With r2SCAN+rVV10, we obtain for TiSi(001) (Pnma) deposited on InGaP₂(100) (P-4m2) [zincblende (110)] (remark: this method failed a lab check: work of separation) a work of separation of 1.46 J/m².
Calculations on CaB₂O₄(101) (Pbcn) deposited on Rb₂CaH₄(001) (I4/mmm) with r2SCAN+rVV10 yield a work of separation of 0.584 J/m², a shortest distance across of 1.38 Å and an interface dipole of 1.83 eV.
With r2SCAN+rVV10, we obtain for Pbcn Mo2C(010) on C2/m Nb2Se(001) a work of separation of 2.80 J/m², a shortest distance across of 2.14 Å and a contact potential of 0.794 eV.
Calculations on Fe(110) on BiOCl(001) (matlockite structure) with r2SCAN+rVV10 (remark: this method failed a lab check: a work of adhesion's change between two substrates) yield a work of separation of 0.660 J/m², a work of adhesion (at most twice the metal's surface energy) of 0.656 J/m² and a contact angle of 140 degrees.
With r2SCAN+rVV10, we obtain for YMg(110) (Pm-3m) deposited on PtCoO₂(01-12) (R-3m) a work of separation of 3.65 J/m², a shortest distance across of 1.94 Å and a contact potential of -1.27 eV.
With r2SCAN+rVV10, we obtain for Si(110) (Fd-3m) deposited on BaTiO₃(11-20) (R3m) a work of separation of 1.68 J/m², a shortest distance across of 1.70 Å and an interface dipole of 1.79 eV.
With r2SCAN+rVV10, we obtain for BaZrO₃(100) (Pm-3m) deposited on SnO(001) (P4/nmm) a work of separation of 0.39 J/m², a shortest distance across of 3.40 Å and an interface dipole of -0.08 eV.
With r2SCAN+rVV10, we obtain for Co(100) (Fm-3m) deposited on CoAl₂O₄(100) (Fd-3m) (remark: this method failed a lab check: work of separation) a work of separation of 2.04 J/m².
With r2SCAN+rVV10, we obtain for CdSe(110) (F-43m) deposited on Cu₂SiSe₃(010) (Cc) a work of separation of 0.36 J/m², a shortest distance across of 2.38 Å and an interface dipole of -0.36 eV.
Calculations on SrF₂(110) (Fm-3m) deposited on AgAlS₂(101) (I-42d) with r2SCAN+rVV10 yield a work of separation of 0.663 J/m², a shortest distance across of 1.74 Å and an interface dipole of -1.68 eV.
With r2SCAN+rVV10, we obtain for Fe₃C(010) (Pnma) deposited on Au(111) (Fm-3m) a work of separation of 3.40 J/m², a shortest distance across of 2.59 Å and a contact potential of -0.998 eV.
With r2SCAN+rVV10, we obtain for bilayer CdAlCl4 a work of separation of 0.168 J/m², a shear stiffness of 7.6 GPa/nm and a gap between the layers' outermost nuclei of 3.055 Å.
With r2SCAN+rVV10, we obtain for LiZnP(110) (F-43m) deposited on BeS(110) (F-43m) a work of separation of 0.268 J/m², a shortest distance across of 2.31 Å and an interface dipole of -0.764 eV.
With r2SCAN+rVV10, we obtain for W(110) (Pm-3n) deposited on SrZrO₃(110) (Pm-3m) (remark: this method failed a lab check: work of separation) a work of separation of 1.94 J/m².
With r2SCAN+rVV10, we obtain for Fm-3m Co2MnSi(111) on P-3m1 TiS2(0001) (remark: this method failed a lab check: work of separation) a work of separation of 2.38 J/m².
Calculations on RuSb₂(010) (Pnnm) deposited on Sr₂NBr(10-11) (R-3m) with r2SCAN+rVV10 yield a work of separation of 0.59 J/m², a shortest distance across of 2.80 Å and an interface dipole of 1.44 eV.